Calculations on Ba<sub>7</sub>Mn(BO<sub>3</sub>)<sub>6</sub> (R-3) with r²SCAN+U yield an elastic constant (C11) of 103 GPa, an elastic constant (C12) of 39.2 GPa, an elastic constant (C13) of 59.3 GPa, an elastic constant (C33) of 137 GPa, an elastic constant (C44) of 29.5 GPa and an elastic constant (C14) of 1.4 GPa.
With r²SCAN+rVV10, we obtain for Ba<sub>3</sub>Au<sub>4</sub>Sb<sub>4</sub> (C2/m) a shear modulus of 26.2 GPa, a Young's modulus of 68.0 GPa, a Poisson ratio of 0.30, a density of 8.81 g/cm³, a hydrostatic bulk modulus of 55.8 GPa and a universal anisotropy index of 0.25.
Calculations on LiBe<sub>2</sub>AlS<sub>4</sub> (Pna2<sub>1</sub>) with evGW0 from r²SCAN yield a least direct gap by evGW0 of 5.91 eV.
Calculations on LaHg<sub>2</sub>Cd (Fm-3m) (with the lattice vectors of LaHg<sub>2</sub>Tl) with LDA yield a longitudinal speed of sound in a polycrystal of 2.680 km/s, a transverse speed of sound in a polycrystal of 1.196 km/s and an elastic Debye temperature of 137.3 K.
Calculations on LaCoCu<sub>2</sub> (R3m) with GGA-PBEsol (remark: without LO-TO splitting) yield a highest zone-center phonon of 258 cm⁻¹.
With r²SCAN, we obtain for Ca<sub>7</sub>Al<sub>10</sub> (R-3m) an interband ε2 (3 eV) of 13 and an interband ε2 (5 eV) of 4.4.
Calculations on TeO<sub>2</sub> (P-1) with r²SCAN+rVV10 yield an electron mass (at 18° from [111]) of 0.47 m_e, an electron mass (at 10° from [1−11]) of 0.94 m_e and an electron mass (at 20° from [10−1]) of 1.5 m_e.
With r²SCAN+rVV10, we obtain for a-(Al<sub>2</sub>O<sub>3</sub>)<sub>0.379</sub>(HfO<sub>2</sub>)<sub>0.483</sub>(SiO<sub>2</sub>)<sub>0.138</sub> (remark: a learned potential made the glass) a density of 5.795 g/cm³, a Young's modulus of 156 GPa, a mean coordination of the cations of 5.26, a mean bond length of 1.935 Å and a formation energy of -3.37 eV/atom.
With r²SCAN+rVV10, we obtain for CsNdS<sub>2</sub> (P6<sub>3</sub>/mmc) (evaluated at temperature T = 600 K) a frequency below which heat is carried (50%) of 48 cm-1 and a frequency below which heat is carried (90%) of 108 cm-1.
With r²SCAN+rVV10, we obtain for CsSnI<sub>2</sub>Cl (Cm) a formation energy of -1.25 eV per atom.
Calculations on a (101) slab of Sc<sub>3</sub>Ru<sub>2</sub>Sn (P4/mmm) (outermost layer Ru, subsurface Sc) with r²SCAN yield an outer atoms move out from slab middle (Ru) of -0.38 Å.
With r²SCAN, we obtain for Ni5Pt2 (C2/c) a mean Bader charge (Ni) of 0.23 e and a mean Bader charge (Pt) of -0.57 e.